FeRhIr2 (P4/mmm); r2SCAN meta-GGA; principal component of the electric field gradient at the iron site -1.78 ×10²¹ V/m²; iron electric field gradient (EFG) asymmetry parameter 0.00; principal component of the electric field gradient at the rhodium site -1.28 ×10²¹ V/m²; rhodium electric field gradient (EFG) asymmetry parameter 0.00
Mg3Sb2 (R-3c); r2SCAN+rVV10; principal component of the electric field gradient at the magnesium site 1.25 ×10²¹ V/m²; magnesium electric field gradient (EFG) asymmetry parameter 0.05; magnitude of C_Q(Mg) 6.03 MHz; highest Mg NQR frequency 1.81 MHz; principal component of the electric field gradient at the antimony site -0.89 ×10²¹ V/m²; antimony electric field gradient (EFG) asymmetry parameter 0.00
monoclinic AcCrO4Cl (C2/m); r2SCAN meta-GGA; principal component of the electric field gradient at the chromium site 3.11 ×10²¹ V/m²; chromium electric field gradient (EFG) asymmetry parameter 0.25; magnitude of C_Q(Cr) 11.3 MHz; highest Cr NQR frequency 5.70 MHz; principal component of the electric field gradient at the actinium site -2.58 ×10²¹ V/m²; actinium electric field gradient (EFG) asymmetry parameter 0.23
tetragonal CuSO4 (P-42c); r2SCAN+U; principal component of the electric field gradient at the copper site -20.8 ×10²¹ V/m²; copper electric field gradient (EFG) asymmetry parameter 0.00; magnitude of C_Q(Cu) 111 MHz; highest Cu NQR frequency 55.3 MHz; principal component of the electric field gradient at the sulfur site 1.97 ×10²¹ V/m²; sulfur electric field gradient (EFG) asymmetry parameter 0.36
LiAg2LaCl6 (R3); r2SCAN+rVV10; principal component of the electric field gradient at the lithium site 0.00 ×10²¹ V/m²; principal component of the electric field gradient at the lanthanum site 0.23 ×10²¹ V/m²; lanthanum electric field gradient (EFG) asymmetry parameter 0.00; magnitude of C_Q(La) 1.15 MHz; highest La NQR frequency 0.247 MHz
tetragonal MgAg2Au (I-4m2); r2SCAN meta-GGA; principal component of the electric field gradient at the magnesium site -0.04 ×10²¹ V/m²
monoclinic Nb4Mo2Ge3C3 (C2/c); r2SCAN meta-GGA; principal component of the electric field gradient at the molybdenum site -2.39 ×10²¹ V/m²; molybdenum electric field gradient (EFG) asymmetry parameter 0.06; magnitude of C_Q(Mo) 1.27 MHz; highest Mo NQR frequency 0.382 MHz
tetragonal MoMn2GeN (P4/mmm); r2SCAN meta-GGA; principal component of the electric field gradient at the nitrogen site -2.49 ×10²¹ V/m²; nitrogen electric field gradient (EFG) asymmetry parameter 0.00; magnitude of C_Q(N) 1.23 MHz; highest N NQR frequency 0.923 MHz
rhombohedral Ag7SnSe6 (R3); r2SCAN meta-GGA; principal component of the electric field gradient at the tin site -0.66 ×10²¹ V/m²; tin electric field gradient (EFG) asymmetry parameter 0.00
triclinic ScPuBr4 (P-1); r2SCAN+rVV10; principal component of the electric field gradient at the scandium site -2.42 ×10²¹ V/m²; scandium electric field gradient (EFG) asymmetry parameter 0.79; magnitude of C_Q(Sc) 12.8 MHz; highest Sc NQR frequency 2.57 MHz
MgHf3Rh4 (R-3m); r2SCAN meta-GGA; principal component of the electric field gradient at the magnesium site 0.19 ×10²¹ V/m²; magnesium electric field gradient (EFG) asymmetry parameter 0.00; magnitude of C_Q(Mg) 0.892 MHz; highest Mg NQR frequency 0.268 MHz
trigonal AgAsTeO6 (P-31c); r2SCAN meta-GGA; principal component of the electric field gradient at the tellurium site 5.19 ×10²¹ V/m²; tellurium electric field gradient (EFG) asymmetry parameter 0.00; principal component of the electric field gradient at the oxygen site -12.3 ×10²¹ V/m²; oxygen electric field gradient (EFG) asymmetry parameter 0.84; magnitude of C_Q(O) 7.62 MHz; highest O NQR frequency 2.07 MHz
Y5Ru2Zn (I4/mcm); r2SCAN meta-GGA; principal component of the electric field gradient at the ruthenium site -5.12 ×10²¹ V/m²; ruthenium electric field gradient (EFG) asymmetry parameter 0.16; magnitude of C_Q(Ru) 56.9 MHz; highest Ru NQR frequency 17.0 MHz; principal component of the electric field gradient at the zinc site 0.14 ×10²¹ V/m²; zinc electric field gradient (EFG) asymmetry parameter 0.00
monoclinic RbSnBr2F (P2_1/m); r2SCAN+rVV10; principal component of the electric field gradient at the rubidium site -1.09 ×10²¹ V/m²; rubidium electric field gradient (EFG) asymmetry parameter 0.62; magnitude of C_Q(Rb) 3.51 MHz; highest Rb NQR frequency 1.86 MHz; principal component of the electric field gradient at the tin site -15.3 ×10²¹ V/m²; tin electric field gradient (EFG) asymmetry parameter 0.18
orthorhombic BaCeAuSe2S (Cmcm); r2SCAN+rVV10; principal component of the electric field gradient at the barium site -1.26 ×10²¹ V/m²; barium electric field gradient (EFG) asymmetry parameter 0.59; magnitude of C_Q(Ba) 7.22 MHz; highest Ba NQR frequency 3.81 MHz; principal component of the electric field gradient at the selenium site 19.7 ×10²¹ V/m²; selenium electric field gradient (EFG) asymmetry parameter 0.03
monoclinic BaInCl3 (P2_1/m); r2SCAN+rVV10; principal component of the electric field gradient at the barium site -6.37 ×10²¹ V/m²; barium electric field gradient (EFG) asymmetry parameter 0.85; magnitude of C_Q(Ba) 36.3 MHz; highest Ba NQR frequency 20.2 MHz; principal component of the electric field gradient at the indium site -2.57 ×10²¹ V/m²; indium electric field gradient (EFG) asymmetry parameter 0.61
tetragonal YMg4Rh2 (P4_2/mnm); r2SCAN meta-GGA; principal component of the electric field gradient at the yttrium site -5.08 ×10²¹ V/m²; yttrium electric field gradient (EFG) asymmetry parameter 0.76; principal component of the electric field gradient at the magnesium site 1.49 ×10²¹ V/m²; magnesium electric field gradient (EFG) asymmetry parameter 0.28; magnitude of C_Q(Mg) 7.17 MHz; highest Mg NQR frequency 2.12 MHz
orthorhombic ScGe (Cmcm); r2SCAN meta-GGA; principal component of the electric field gradient at the scandium site -0.44 ×10²¹ V/m²; scandium electric field gradient (EFG) asymmetry parameter 0.01; magnitude of C_Q(Sc) 2.36 MHz; highest Sc NQR frequency 0.505 MHz; principal component of the electric field gradient at the germanium site -8.62 ×10²¹ V/m²; germanium electric field gradient (EFG) asymmetry parameter 0.06
orthorhombic Sc2ZrNiCu2Ga3 (Amm2); r2SCAN meta-GGA; principal component of the electric field gradient at the scandium site -1.57 ×10²¹ V/m²; scandium electric field gradient (EFG) asymmetry parameter 0.06; magnitude of C_Q(Sc) 8.34 MHz; highest Sc NQR frequency 1.79 MHz; principal component of the electric field gradient at the zirconium site 2.59 ×10²¹ V/m²; zirconium electric field gradient (EFG) asymmetry parameter 0.61
BiCrS2 (R-3m); r2SCAN meta-GGA; principal component of the electric field gradient at the bismuth site 69.2 ×10²¹ V/m²; bismuth electric field gradient (EFG) asymmetry parameter 0.00; magnitude of C_Q(Bi) 706 MHz; highest Bi NQR frequency 118 MHz; principal component of the electric field gradient at the chromium site 1.16 ×10²¹ V/m²; chromium electric field gradient (EFG) asymmetry parameter 0.00
hexagonal CsAgBrF (P6_3mc); r2SCAN+rVV10; principal component of the electric field gradient at the cesium site 6.52 ×10²¹ V/m²; cesium electric field gradient (EFG) asymmetry parameter 0.00; magnitude of C_Q(Cs) 0.541 MHz; highest Cs NQR frequency 0.116 MHz; principal component of the electric field gradient at the silver site -3.36 ×10²¹ V/m²; silver electric field gradient (EFG) asymmetry parameter 0.00
Na4AuSn (Fmmm); r2SCAN meta-GGA; principal component of the electric field gradient at the tin site 7.84 ×10²¹ V/m²; tin electric field gradient (EFG) asymmetry parameter 0.19
tetragonal LaIrCuSi2 (I-4m2); r2SCAN meta-GGA; principal component of the electric field gradient at the lanthanum site -3.82 ×10²¹ V/m²; lanthanum electric field gradient (EFG) asymmetry parameter 0.00; magnitude of C_Q(La) 19.0 MHz; highest La NQR frequency 4.08 MHz; principal component of the electric field gradient at the copper site 2.58 ×10²¹ V/m²; copper electric field gradient (EFG) asymmetry parameter 0.00
orthorhombic Cu2AsTeSe2 (Cmc2_1); r2SCAN meta-GGA; principal component of the electric field gradient at the copper site 3.16 ×10²¹ V/m²; copper electric field gradient (EFG) asymmetry parameter 0.33; magnitude of C_Q(Cu) 16.8 MHz; highest Cu NQR frequency 8.57 MHz; principal component of the electric field gradient at the arsenic site -10.1 ×10²¹ V/m²; arsenic electric field gradient (EFG) asymmetry parameter 0.48
KCoP3O9 (P-6c2); r2SCAN+U; principal component of the electric field gradient at the potassium site 2.68 ×10²¹ V/m²; potassium electric field gradient (EFG) asymmetry parameter 0.00; magnitude of C_Q(K) 3.90 MHz; highest K NQR frequency 1.95 MHz; principal component of the electric field gradient at the cobalt site 9.26 ×10²¹ V/m²; cobalt electric field gradient (EFG) asymmetry parameter 0.00
Fe4Ir2GaSi (P-4m2); r2SCAN meta-GGA; principal component of the electric field gradient at the gallium site -0.06 ×10²¹ V/m²; gallium electric field gradient (EFG) asymmetry parameter 0.00; magnitude of C_Q(Ga) 0.252 MHz; highest Ga NQR frequency 0.126 MHz; principal component of the electric field gradient at the silicon site 0.03 ×10²¹ V/m²
cubic ordered Hg0.125Cd0.875Te (F-43m); r2SCAN+rVV10; principal component of the electric field gradient at the mercury site 0.00 ×10²¹ V/m²
Co2O3 (R-3); r2SCAN+U; principal component of the electric field gradient at the oxygen site 4.32 ×10²¹ V/m²; oxygen electric field gradient (EFG) asymmetry parameter 0.46; magnitude of C_Q(O) 2.67 MHz; highest O NQR frequency 0.773 MHz
orthorhombic FeSe2F2 (Cmmm); r2SCAN+rVV10; principal component of the electric field gradient at the iron site 1.68 ×10²¹ V/m²; iron electric field gradient (EFG) asymmetry parameter 0.07
FeSO4 (Pnma); r2SCAN+U; principal component of the electric field gradient at the iron site 15.5 ×10²¹ V/m²; iron electric field gradient (EFG) asymmetry parameter 0.35; principal component of the electric field gradient at the sulfur site -0.81 ×10²¹ V/m²; sulfur electric field gradient (EFG) asymmetry parameter 0.11; magnitude of C_Q(S) 1.36 MHz; highest S NQR frequency 0.684 MHz
tetragonal Cr4Mn5 (I4/mmm); r2SCAN meta-GGA; principal component of the electric field gradient at the chromium site -0.24 ×10²¹ V/m²; chromium electric field gradient (EFG) asymmetry parameter 0.31; magnitude of C_Q(Cr) 0.856 MHz; highest Cr NQR frequency 0.435 MHz
Ta3MnRu4 (Pmmm); r2SCAN meta-GGA; principal component of the electric field gradient at the manganese site -0.97 ×10²¹ V/m²; manganese electric field gradient (EFG) asymmetry parameter 0.58; magnitude of C_Q(Mn) 7.73 MHz; highest Mn NQR frequency 2.19 MHz